First-principles data

* (110)-oriented BiSTe surface [C2/m, no. 12], 8.2 Å thick: LDA (remark: doubtful: it includes the strain energy of another functional's geometry) E_surf 0.35 J/m^2
* Cd2S2Se3Zn3 [Imm2, no. 44], (001) plane strained biaxially by +1.5%: r2SCAN cell volume per atom 23.9 A^3/atom
* fcc Cu (110)/rhombohedral double perovskite Ba2BiSbO6 (10-14) interface: r²SCAN+rVV10 minimum atom–atom distance between film and substrate 1.95 Å, interface dipole potential step ΔV 0.560 eV
* Eu2LiSi3 [C2/m, no. 12]: r2SCAN highest spin moment in any atom-centred sphere 6.79 Bohr magnetons
* N2ScZr [P4/mmm, no. 123]: r2SCAN computed electronic band gap 0.00 eV
* PaS4U [I41/amd, no. 141]: r2SCAN magnetic moment per atom 0.50 μB per atom
* CaAgSn [P-6m2]: r2SCAN formation enthalpy -0.55 eV per atom
* Mg2N2Sr [P-3m1, no. 164], C_{N}: r²SCAN with HSE06 band edges ZPL position for hole capture by a center of charge -1 1.47 eV, relaxation energy for hole capture in charge state -1 0.51 eV, mean phonon energy of the q → q + 1 hole-capture transition with q = -1 52 meV, lower bound to the Huang-Rhys S factor for hole capture at a centre in charge state -1 9.9, classical hole capture barrier (q = -1) 0.45 eV, emission peak energy for radiative hole capture in charge state -1 0.96 eV
* grumiplucite (Bi2HgS4) [C2/m, no. 12], hole carriers: HSE06 + spin-orbit coupling 900 K Seebeck coefficient when doped to 1e+18 carriers per cubic centimeter 719 μV/K, 900 K Seebeck coefficient when doped to 1e+19 carriers per cubic centimeter 523 μV/K, 900 K Seebeck coefficient when doped to 1e+20 carriers per cubic centimeter 334 μV/K, 900 K Seebeck coefficient when doped to 1e+21 carriers per cubic centimeter 179 μV/K
* BiBr6K3 [P21/c, no. 14]: r²SCAN+rVV10 shifted to the HSE06 gap photon energy at which the direct absorption coefficient reaches 1 μm⁻¹ 4.51 eV, computed absorption onset energy minus bandgap 0.07 eV, photon energy at which the direct absorption coefficient reaches 10 μm⁻¹ 4.58 eV, α at 589 nm (direct transitions only) 0.00 per μm, ideal PCE at 0.5 μm absorber thickness (direct transitions only) 0.0 %
* EuNi2P4 [Fddd, no. 70]: r2SCAN shear modulus μ 55.4 GPa, elastic modulus (E) 143 GPa, Poisson's ratio 0.29, ρ 5.72 g/cm^3, incompressibility K 116 GPa, universal anisotropy index (5G_V/GR + KV/KR − 6) 0.17
* orthorhombic Zn2SnO4 (001) [spinel (100)]/defect chalcopyrite ZnIn2Te4 (100): r²SCAN+rVV10 with HSE06 band edges valence band lineup (film measured from the substrate) -1.50 eV, conduction band lineup (film measured from the substrate) -0.130 eV